{"formula": "monoclinic Al₆CoFe₅", "sg": "P2/m", "xc": "DFT-r2SCAN", "volume of the conventional unit cell (12 atoms) [Å³]": 148.0}